Experimental results

formula, source, Sommerfeld coefficient [mJ/(mol K²)]
CeNi2Ge2 (heavy-fermion low-temperature C/T), experimental, 350
"CeSn3 (Pm-3m, AuCu3 type, from 1.5-11 K data)", experimental, 53
"UPt2Si2 (P4/nmm, CaBe2Ge2 type, low-temperature C/T, lowest T or extrapolated to 0 K)", experimental, 35
"CsCrF4 (polycrystal, T-linear term of magnetic origin in a spin-liquid state, not conduction electrons)", experimental, 7.8
"CeCoIn5 (P4/mmm, HoCoGa5 type, C/T at Tsc, non-Fermi liquid, rises on cooling, 2.3 K)", experimental, 380
Fe3C, experimental, 6.2
Nb, experimental, 7.9
CeCu4Ga, experimental, 1900
"NpRh2Sn (Pnma, polycrystal, Fe3C type)", experimental, 107
Ni, experimental, 7
"UNi2Si2 (I4/mmm, ThCr2Si2 type)", experimental, 22
"Nd (P63/mmc, dhcp, apparent low-temperature linear term, magnetically ordered state)", experimental, 58
"Be (P63/mmc, hcp)", experimental, 0.17
Ni0.7641Al0.2359, experimental, 7.6
"UBe13 (Fm-3c, NaZn13 type)", experimental, 900
"Sn (I41/amd, white)", experimental, 1.8
Sn (white), experimental, 1.8
"Ce3Sn (Pm-3m, Cu3Au type)", experimental, 780
"LuRh4B4 (P42/nmc, CeCo4B4 type)", experimental, 26
"Dy5Ge2Si2 (Pnma, polycrystal, orthorhombic, fit below 10 K, lattice term fixed from Y5Ge2Si2)", experimental, 156
CeRh2Si2 (magnetically ordered state), experimental, 21
"CeTiGe (tetragonal, heavy-fermion, low-temperature constant C/T)", experimental, 270
In (derived from superconducting critical field curve), experimental, 1.8
CeIrIn5, experimental, 749